Computed values

## yttrium oxytelluride in No. 139, biaxially strained by +2% in the (110) plane
DFT-PBEsol results
remark: doubtful
electron effective mass m*: 1.84 m0

## V₂WO₈ in No. 35
DFT-r2SCAN results
electron effective mass m*: 0.83 m0

## RbKNaRhH₆ in No. 156
DFT-r2SCAN results
electron effective mass m*: 0.86 m0

## RbK₂AgO in No. 123
r2SCAN+rVV10 results
electron effective mass m*: 0.39 m0

## CsIn(HPO4)2 in P21/c
DFT-r2SCAN results
electron effective mass m*: 0.54 m0

## WTe2 in R3m
r2SCAN+rVV10 results
electron effective mass m*: 0.50 m0

## Sr₂MoCdO₆ in No. 225, lattice fixed to that of Sr₂UCdO₆
DFT-r2SCAN results
electron effective mass m*: 1.97 m0

## C₁₁H₁₈O₃ in No. 4
r2SCAN+rVV10 results
electron effective mass m*: 3.50 m0

## Ba₂SnP₂ in No. 14
r2SCAN+rVV10 results
electron effective mass m*: 0.68 m0

## Na6AsPS8 in Pm, -2% uniaxial strain along [001]
vdW-DF-cx results
remark: doubtful
electron effective mass m*: 2.07 m0

## β-cristobalite SiO2 in I-42d, -2.4% biaxial strain in the (100) plane
DFT-PBEsol results
electron effective mass m*: 0.53 m0
lab value: SiO2 (amorphous): electron mass = 0.5 m_e (film, tunnelling effective mass, thermally grown thin oxide, Fowler-Nordheim tunnelling)